According to Boltzmann equation in r²SCAN+rVV10, with P's mass set to 121.8, Zn2Sn2Sb3P (C2) (temperature: 300, mass of: P, mass: 121.8) has an orientation-averaged phonon thermal conductivity at 300 K from the Boltzmann transport equation using r²SCAN and a modified mass for one element of 11.12 W/(m·K), a largest principal value of the r2SCAN BTE lattice thermal conductivity tensor at 300 K with the mass of one element artificially altered of 11.40 W/(m·K), a lattice thermal conductivity along the least conductive direction at 300 K (BTE, r2SCAN, one element's atomic mass modified) of 10.80 W/(m·K), a lattice thermal conductivity anisotropy κ_max/κ_min at 300 K with one element's mass changed (BTE, r2SCAN) of 1.06, a direction-averaged κL at 300 K without isotope scattering (r2SCAN phonon BTE, modified atomic mass for one element) of 11.34 W/(m·K) and a mean phonon Γ/ω at 300 K (r2SCAN BTE, atomic mass of one species altered) of 0.85 %.